DFT results

half-Heusler ZrCoSb [#216]
functional: DFT-r2SCAN
average QTAIM charge of Zr: 1.52 e
average QTAIM charge of Co: -0.91 e
average QTAIM charge of Sb: -0.61 e

CoRh5Ir6 [Immm]
functional: DFT-r2SCAN
n(Co 3d) per atom summed over filled states: 7.6
Co 3d-band center vs. EF (occupied states): -2.79 eV
n(Rh 4d) per atom summed over filled states: 8.1
Rh 4d-band center vs. EF (occupied states): -3.40 eV
n(Ir 5d) per atom summed over filled states: 7.8
Ir 5d-band center vs. EF (occupied states): -3.65 eV

Heusler TiFe₂Sn [#225]
functional: PET-OMat-S (machine-learned potential)
lowest optical phonon frequency at Γ (imaginary shown as negative): 226.6 cm⁻¹

monoclinic Ca₆Bi₂AsP [#14], C_{As} center
functional: r2SCAN+rVV10 with HSE06 band edges
emission FWHM at 300 K for electron capture in charge state 0: 0.31 eV